Computed values

[DFT-r2SCAN] trigonal chromium diselenide (CrSe2) (space group P-3m1, No. 164): unit-cell volume (Z = 1) = 62.61 Å³
[DFT-r2SCAN] tetragonal YRhPtSi2 (space group P4/nmm, No. 129): unit-cell volume = 167.8 Å³, number of atoms in the cell = 10
[DFT-PBE] hexagonal ScHf5 (space group P-62m, No. 189): unit-cell volume (6 atoms) = 136.7 Å³
[SevenNet-0 (machine-learned potential)] trigonal Hf2TiO6 (space group P-3m1, No. 164): unit-cell volume (9 atoms) = 93.69 Å³
[DFT-r2SCAN] hexagonal ThRhP (space group P6_3/mmc, No. 194): unit-cell volume = 118.2 Å³, number of formula units Z = 2, volume per atom = 19.70 Å³
[DFT-r2SCAN] rhombohedral ZrSnO3 (space group R-3, No. 148): unit-cell volume (hexagonal axes, Z = 6) = 546.9 Å³, volume per atom = 18.23 Å³
[r2SCAN+D3(BJ)] trigonal Ga3AsSb2 (space group P3m1, No. 156): unit-cell volume (Z = 1) = 158.4 Å³
[DFT-PBEsol] triclinic CaMn2NbO6 (space group P1, No. 1): unit-cell volume (10 atoms) = 115.1 Å³
[DFT-r2SCAN] tetragonal Cs2MgBr2Cl2 (space group I4/mmm, No. 139): unit-cell volume = 472.4 Å³, number of atoms in the cell = 14
[DFT-r2SCAN] hexagonal CaNi3Al2 (space group P6/mmm, No. 191): unit-cell volume (6 atoms) = 89.28 Å³
[DFT-PBEsol] GaAlSSe2 (space group Cc): unit-cell volume (20 atoms) = 470.5 Å³, volume per atom = 23.52 Å³
[r2SCAN+rVV10] tetragonal K4ZrS4 (space group P4_2/nmc, No. 137): unit-cell volume = 553.5 Å³, number of atoms in the cell = 18, volume per atom = 30.75 Å³